First-principles data

Within r2SCAN+rVV10, the potassium chromium telluride KCrTe₂ (space group P-3m1) is found to have a conventional cell volume of 116.6 Å³ and a number of formula units Z of 1.

WReSe₂Te₂ (space group P3m1) was studied in rev-vdW-DF2, where its conventional cell volume equals 136.5 Å³ and its number of formula units Z equals 1.

Within DFT-PBEsol, VMnCoPt intermetallic (space group Pmmm) (remark: doubtful) is found to have a conventional cell volume of 48.48 Å³ and a number of formula units Z of 1.

the sodium copper plutonium chloride Na₂CuPuCl₈ (space group P-1) was studied in r2SCAN+rVV10, where its conventional cell volume equals 307.0 Å³, its number of atoms in the cell equals 12 and its volume per atom equals 25.58 Å³.

Within DFT-r2SCAN, the barium niobium oxide Ba₂Nb₃O₉ (space group P-3m1) is found to have a conventional cell volume of 196.7 Å³ and a number of atoms in the cell of 14.

Ni₂CuAg₅ intermetallic (space group P2/m) was studied in DFT-PBEsol, where its conventional cell volume equals 115.8 Å³ and its number of formula units Z equals 1.

Lu2C3N6 (space group R32) was studied in SCAN+rVV10, where its conventional cell volume (hexagonal axes) equals 492.5 Å³ and its number of atoms in the cell equals 33.

Sm3InN (space group Pm-3m) was studied in DFT-PBE, where its conventional cell volume (Z = 1) equals 121.6 Å³.